r²SCAN run on Sc2ZrP in Cmcm finished: energy above the hull (EAH) = 17 meV atom⁻¹, E_coh = 5.18 eV/atom, N(EF) = 0.55 per eV per atom, band value of the electronic specific heat coefficient = 5.16 mJ/(mol K²), theoretical density = 4.39 g/cm³
r²SCAN run on NbCoGe in Pnma finished: energy above the hull (EAH) = 93 meV atom⁻¹, E_coh = 5.43 eV/atom, N(EF) = 0.32 per eV per atom, band value of the electronic specific heat coefficient = 2.28 mJ/(mol K²), theoretical density = 8.89 g/cm³
r²SCAN run on Ni4Ga3 in R-3 finished: energy above the hull (EAH) = 42 meV atom⁻¹, E_coh = 4.21 eV/atom, N(EF) = 0.52 per eV per atom, band value of the electronic specific heat coefficient = 8.61 mJ/(mol K²), theoretical density = 9.00 g/cm³
r²SCAN run on Y3PdSn3Ge2 in P-62m finished: energy above the hull (EAH) = 92 meV atom⁻¹, E_coh = 4.48 eV/atom, N(EF) = 0.51 per eV per atom, band value of the electronic specific heat coefficient = 10.89 mJ/(mol K²), theoretical density = 7.02 g/cm³, formation energy with SOC = -0.703 eV/atom
r²SCAN run on La4Si7 in C222_1 finished: energy above the hull (EAH) = 2 meV atom⁻¹, E_coh = 5.14 eV/atom, N(EF) = 0.45 per eV per atom, band value of the electronic specific heat coefficient = 11.7 mJ/(mol K²), theoretical density = 4.90 g/cm³
r²SCAN run on Y2P in Pnma finished: energy above the hull (EAH) = 94 meV atom⁻¹, E_coh = 5.04 eV/atom, N(EF) = 0.57 per eV per atom, band value of the electronic specific heat coefficient = 4.02 mJ/(mol K²), theoretical density = 4.69 g/cm³
r²SCAN run on Ca2PdPt4Ge3 in P-4m2 finished: energy above the hull (EAH) = 50 meV atom⁻¹, E_coh = 5.05 eV/atom, N(EF) = 0.43 per eV per atom, band value of the electronic specific heat coefficient = 10.0 mJ/(mol K²), theoretical density = 10.64 g/cm³, formation energy with SOC = -0.766 eV/atom
r²SCAN run on Co8Sn in I4/mmm finished: energy above the hull (EAH) = 96 meV atom⁻¹, E_coh = 4.47 eV/atom, N(EF) = 0.53 per eV per atom, band value of the electronic specific heat coefficient = 11.25 mJ/(mol K²), theoretical density = 9.19 g/cm³, formation energy with SOC = 0.096 eV/atom
r²SCAN run on Sc4Ni2RhCu in R-3m finished: energy above the hull (EAH) = 6 meV atom⁻¹, E_coh = 4.91 eV/atom, N(EF) = 0.57 per eV per atom, band value of the electronic specific heat coefficient = 10.80 mJ/(mol K²), theoretical density = 5.94 g/cm³
r²SCAN run on K3MnCr2Se6 in C2/m finished: energy above the hull (EAH) = 37 meV atom⁻¹, E_coh = 3.41 eV/atom, N(EF) = 0.29 per eV per atom, band value of the electronic specific heat coefficient = 8.0 mJ/(mol K²), theoretical density = 4.35 g/cm³
r²SCAN run on Hf2ZnSb in P2_1/m finished: energy above the hull (EAH) = 79 meV atom⁻¹, E_coh = 4.60 eV/atom, N(EF) = 0.43 per eV per atom, band value of the electronic specific heat coefficient = 4.00 mJ/(mol K²), theoretical density = 11.3 g/cm³, formation energy with SOC = -0.418 eV/atom
r²SCAN run on La3PtAl3Ge2 in P-62m finished: energy above the hull (EAH) = 61 meV atom⁻¹, E_coh = 4.89 eV/atom, N(EF) = 0.53 per eV per atom, band value of the electronic specific heat coefficient = 11.34 mJ/(mol K²), theoretical density = 6.80 g/cm³, formation energy with SOC = -0.890 eV/atom
r²SCAN run on SnNbS2 in P6_3/mmc finished: energy above the hull (EAH) = 0.0 meV atom⁻¹, E_coh = 4.89 eV/atom, N(EF) = 0.28 per eV per atom, band value of the electronic specific heat coefficient = 2.64 mJ/(mol K²), theoretical density = 5.42 g/cm³, formation energy with SOC = -0.982 eV/atom [measured: density 5.51 g/cm³ (X-ray density, X-ray powder diffraction)]
r²SCAN run on V12Rh3Ga in Pmmm finished: energy above the hull (EAH) = 5 meV atom⁻¹, E_coh = 5.04 eV/atom, N(EF) = 0.70 per eV per atom, band value of the electronic specific heat coefficient = 26.2 mJ/(mol K²), theoretical density = 7.69 g/cm³
r²SCAN run on ScHfPt6 in P4/mmm finished: energy above the hull (EAH) = 0.0 meV atom⁻¹, E_coh = 6.71 eV/atom, N(EF) = 0.43 per eV per atom, band value of the electronic specific heat coefficient = 8.16 mJ/(mol K²), theoretical density = 18.19 g/cm³, formation energy with SOC = -1.122 eV/atom
r²SCAN run on CaZn2AlSi in Imm2 finished: energy above the hull (EAH) = 0.0 meV atom⁻¹, E_coh = 3.03 eV/atom, N(EF) = 0.20 per eV per atom, band value of the electronic specific heat coefficient = 2.30 mJ/(mol K²), theoretical density = 4.12 g/cm³
r²SCAN run on Mn6Co5Pt in Immm finished: energy above the hull (EAH) = 70 meV atom⁻¹, E_coh = 4.27 eV/atom, N(EF) = 0.74 per eV per atom, band value of the electronic specific heat coefficient = 20.9 mJ/(mol K²), theoretical density = 9.36 g/cm³, formation energy with SOC = -0.214 eV/atom
r²SCAN+rVV10 run on AuGeTe in P2_1/c finished: energy above the hull (EAH) = 49 meV atom⁻¹, E_coh = 3.47 eV/atom, N(EF) = 0.33 per eV per atom, band value of the electronic specific heat coefficient = 2.31 mJ/(mol K²), theoretical density = 8.86 g/cm³, formation energy with SOC = 0.000 eV/atom
r²SCAN run on Al2SiO in I-42d finished: energy above the hull (EAH) = 430 meV atom⁻¹, E_coh = 4.62 eV/atom, N(EF) = 0.05 per eV per atom, band value of the electronic specific heat coefficient = 0.48 mJ/(mol K²), theoretical density = 2.63 g/cm³
r²SCAN run on Y4Ir3 in R-3m finished: energy above the hull (EAH) = 0.0 meV atom⁻¹, E_coh = 6.27 eV/atom, N(EF) = 0.45 per eV per atom, band value of the electronic specific heat coefficient = 7.42 mJ/(mol K²), theoretical density = 9.86 g/cm³, formation energy with SOC = -0.834 eV/atom
r²SCAN run on Ti4GeSiN2 in P-6m2 finished: energy above the hull (EAH) = 44 meV atom⁻¹, E_coh = 5.91 eV/atom, N(EF) = 0.41 per eV per atom, band value of the electronic specific heat coefficient = 7.76 mJ/(mol K²), theoretical density = 5.32 g/cm³
r²SCAN run on WNi4Ir in F-43m finished: energy above the hull (EAH) = 62 meV atom⁻¹, E_coh = 5.70 eV/atom, N(EF) = 0.85 per eV per atom, band value of the electronic specific heat coefficient = 11.94 mJ/(mol K²), theoretical density = 14.49 g/cm³, formation energy with SOC = -0.079 eV/atom
r²SCAN+rVV10 run on LuAcSe2 in R-3m finished: energy above the hull (EAH) = 6 meV atom⁻¹, E_coh = 5.45 eV/atom, N(EF) = 0.33 per eV per atom, band value of the electronic specific heat coefficient = 3.08 mJ/(mol K²), theoretical density = 8.84 g/cm³, formation energy with SOC = -1.981 eV/atom
r²SCAN+rVV10 run on TiTeSe in C2/m finished: energy above the hull (EAH) = 0.0 meV atom⁻¹, E_coh = 4.45 eV/atom, N(EF) = 0.26 per eV per atom, band value of the electronic specific heat coefficient = 1.86 mJ/(mol K²), theoretical density = 5.67 g/cm³, formation energy with SOC = -1.070 eV/atom [measured: TiTeSe (CdI2 type, P-3m1): density 5.79 g/cm³ (X-ray diffraction)]
r²SCAN run on SrMg4Si2 in P4_2/mnm finished: energy above the hull (EAH) = 33 meV atom⁻¹, E_coh = 2.83 eV/atom, N(EF) = 0.33 per eV per atom, band value of the electronic specific heat coefficient = 5.46 mJ/(mol K²), theoretical density = 2.53 g/cm³
r²SCAN+U run on Cu2CoO4 in Fd-3m finished: energy above the hull (EAH) = 81 meV atom⁻¹, N(EF) = 0.03 per eV per atom, band value of the electronic specific heat coefficient = 0.42 mJ/(mol K²), theoretical density = 5.90 g/cm³
r²SCAN run on TaMo6 in I4/mmm finished: energy above the hull (EAH) = 0.0 meV atom⁻¹, E_coh = 6.05 eV/atom, N(EF) = 0.39 per eV per atom, band value of the electronic specific heat coefficient = 6.37 mJ/(mol K²), theoretical density = 11.27 g/cm³, formation energy with SOC = -0.085 eV/atom
r²SCAN run on Rh4PdPt3 in C2/m finished: energy above the hull (EAH) = 39 meV atom⁻¹, E_coh = 5.35 eV/atom, N(EF) = 1.66 per eV per atom, band value of the electronic specific heat coefficient = 31.20 mJ/(mol K²), theoretical density = 15.85 g/cm³, formation energy with SOC = 0.001 eV/atom
r²SCAN run on ScMgZrRu in P4mm finished: energy above the hull (EAH) = 58 meV atom⁻¹, E_coh = 4.78 eV/atom, N(EF) = 0.45 per eV per atom, band value of the electronic specific heat coefficient = 4.28 mJ/(mol K²), theoretical density = 5.44 g/cm³
r²SCAN+rVV10 run on MnInSn2Se4 in P2/m finished: energy above the hull (EAH) = 98 meV atom⁻¹, E_coh = 3.52 eV/atom, N(EF) = 0.24 per eV per atom, band value of the electronic specific heat coefficient = 4.48 mJ/(mol K²), theoretical density = 6.12 g/cm³, formation energy with SOC = -0.530 eV/atom
r²SCAN+rVV10 run on Pt2Te in Cmcm finished: energy above the hull (EAH) = 85 meV atom⁻¹, E_coh = 5.08 eV/atom, N(EF) = 0.64 per eV per atom, band value of the electronic specific heat coefficient = 4.53 mJ/(mol K²), theoretical density = 13.85 g/cm³, formation energy with SOC = -0.125 eV/atom
r²SCAN run on CaGaTeO5 in C2/c finished: energy above the hull (EAH) = 136 meV atom⁻¹, E_coh = 4.60 eV/atom, N(EF) = 0.11 per eV per atom, band value of the electronic specific heat coefficient = 2.08 mJ/(mol K²), theoretical density = 4.91 g/cm³, formation energy with SOC = -1.914 eV/atom